{"compound": "ZrSiC2", "space_group": "P63mc", "method": "SevenNet-0 (machine-learned potential)", "volume of the unit cell [Å³]": 107.1, "number of formula units Z": 2}
{"compound": "HgIn2Te4", "space_group": "Aem2", "method": "DFT (LDA)", "volume of the unit cell [Å³]": 946.5, "number of atoms in the cell": 28, "volume per atom [Å³]": 33.80}
{"compound": "rocksalt HgSe", "method": "r²SCAN+D3(BJ)-ATM", "volume of the unit cell [Å³]": 186.4, "number of atoms in the cell": 8}
{"compound": "tetragonal CaSrSn2O6", "space_group": "P4/mmm", "method": "rigid-ion Morse (force field)", "volume of the unit cell (10 atoms) [Å³]": 132.0, "volume per atom [Å³]": 13.20}
{"compound": "tetragonal ScHf4Fe5", "space_group": "P4/mmm", "method": "DFT-r2SCAN", "volume of the unit cell [Å³]": 151.6, "number of formula units Z": 1}
{"compound": "Ru3Ni2Si5", "space_group": "R-3m", "method": "DFT-PBEsol", "volume of the unit cell (hexagonal axes, Z = 3) [Å³]": 359.9, "volume per atom [Å³]": 12.00}
{"compound": "Ca3MnO4", "space_group": "C2/m", "method": "rigid-ion Morse (force field)", "volume of the unit cell [Å³]": 207.9, "number of formula units Z": 2}
{"compound": "trigonal Hg6S5Se", "space_group": "P31m", "method": "rev-vdW-DF2", "volume of the unit cell [Å³]": 329.8, "number of atoms in the cell": 12}